## Ti4SnO10 (P-1), holes
r2SCAN + SOC results
largest ratio of power factor to scattering time at 300 K: 5.2 ×10¹⁰ W/(m K² s)
largest ratio of power factor to scattering time at 600 K: 14 ×10¹⁰ W/(m K² s)
largest ratio of power factor to scattering time at 900 K: 22 ×10¹⁰ W/(m K² s)

## Sr2AuAl7 (P-4m2)
r²SCAN results
C11: 103 GPa
C12: 38.0 GPa
C13: 40.7 GPa
C33: 130 GPa
C44: 35.9 GPa
C66: 36.0 GPa